First-principles data

r²SCAN with HSE06 band edges run on rhombohedral InGaO3 (R-3), N dopant on an O site (N(O)), under the most favorable growth conditions for the defect (remark: further charges may be stable) finished: defect formation energy at mid-gap = 2.85 eV
r²SCAN with HSE06 band edges run on YOF (P21/c), N on O's site, in the growth that favours it most finished: defect formation energy at mid-gap = 1.47 eV
r²SCAN with HSE06 band edges run on sinoite (disilicon dinitride oxide), Al dopant on a Si site (Al(Si)), under the most favorable growth conditions for the defect (remark: further charges may be stable) finished: defect formation energy at mid-gap = 0.55 eV
r²SCAN with HSE06 band edges run on SrSi7N10 (Pc), Si on N's site, site 2a at 0.2 0.16 0.33, in the growth that favours it most (remark: further charges may be stable) finished: defect formation energy at mid-gap = 3.25 eV
r²SCAN+rVV10 with HSE06 band edges run on orthorhombic Ge2S3 (Pnma), N dopant on a S site (N(S)), Wyckoff 4c, x = 0.27, y = 0.25, z = 0.71, in the chemical potential limit that most favors the defect (remark: further charges may be stable) finished: defect formation energy at mid-gap = 2.22 eV
r²SCAN+rVV10 with HSE06 band edges run on rhombohedral CdInPSe (R3m), Sn dopant on an In site (Sn(In)), under the most favorable growth conditions for the defect finished: defect formation energy at mid-gap = -0.15 eV
r²SCAN+rVV10 with HSE06 band edges run on orthorhombic Sr3As4 (Fdd2), As vacancy (V(As)), Wyckoff position 16b at (0.09, 0.33, 0.48), most favourable chemical potential limit for the defect (remark: further charges may be stable) finished: defect formation energy at mid-gap = 1.07 eV
r²SCAN with HSE06 band edges run on CdGa4P4S (R3m), Si on Ga's site, site 3a at 0 0 0.4, in the growth that favours it most finished: defect formation energy at mid-gap = 0.09 eV
r²SCAN with HSE06 band edges run on orthorhombic HfSnO4 (Cmmm), Sn vacancy (V(Sn)), under the most favorable growth conditions for the defect finished: defect formation energy at mid-gap = 6.31 eV
r²SCAN+rVV10 with HSE06 band edges run on α-titanium nitride iodide (Pmmn), Ti vacancy (V(Ti)), at the chemical potentials of the host's decomposition phases (remark: further charges may be stable) finished: defect formation energy at mid-gap = 3.56 eV
r²SCAN with HSE06 band edges run on tetragonal SiS2 (I-42d), interstitial Si, in the growth that favours it most finished: defect formation energy at mid-gap = 3.43 eV
r²SCAN+rVV10 with HSE06 band edges run on orthorhombic K3NbSe4 (Pnma), H interstitial (H(i)), under the most favorable growth conditions for the defect finished: defect formation energy at mid-gap = 1.78 eV
r²SCAN with HSE06 band edges run on monoclinic YCuSe2 (P2/m), Cu antisite on the Y site (Cu(Y)), 1a site (0, 0, 0), most favorable growth conditions for the defect (remark: further charges may be stable) finished: defect formation energy at mid-gap = 0.66 eV
r²SCAN with HSE06 band edges run on tetragonal CsNa8B21O36 (I-4), O vacancy (V(O)), 8g (0.1, 0.79, 0.96), in the defect's most favourable growth limit (remark: further charges may be stable) finished: defect formation energy at mid-gap = 0.55 eV
r²SCAN+rVV10 with HSE06 band edges run on rhombohedral KLaTe2 (R-3m), H interstitial (H(i)), under the most favorable growth conditions for the defect finished: defect formation energy at mid-gap = 1.72 eV
r²SCAN with HSE06 band edges run on monoclinic Na2Te2O5 (sodium ditellurite) (C2/c), Co dopant on a Te site (Co(Te)), at (0.06, 0.5, 0.18), Wyckoff 8f, defect E_form minimized over allowed chemical potentials (remark: further charges may be stable) finished: defect formation energy at mid-gap = 1.66 eV